First-principles data

r²SCAN predicts that SnSe, doped with 10^20.42 cm⁻³ Na, grown at 450 °C with anion share 1 (remark: in holes, at the solubility limit) has a log10 of the maximum achievable doping in cm⁻³ of 20.29.
HSE (33% exact exchange) defect energies in mass action gives zinc-doped GaAs with a dopant concentration of 10^17.85 cm⁻³, annealed at 400 °C after growth at 720 °C, an anion share of 0.5 and a hydrogen partial pressure of 10^−1 bar (remark: in holes, at the solubility limit) a log10 of the maximum achievable doping in cm⁻³ of 19.77.
r²SCAN predicts that GaAs–50% GaP solid solution with 10^18.95 cm⁻³ Zn doping, grown at 1000 °C (anion share 0.45) (remark: in holes, at the solubility limit) has a log10 of the maximum achievable doping in cm⁻³ of 20.56.
r²SCAN predicts that WS2 with 25% WSe2, doped with 10^20.5 cm⁻³ Ta, grown at 850 °C with anion share 0.6 and 10^−3 bar of hydrogen, annealed at 775 °C (remark: hydrogen from H2 or its compound with the anion, whichever gives it the lower chemical potential; in holes, at the solubility limit) has a log10 of the maximum achievable doping in cm⁻³ of 20.71.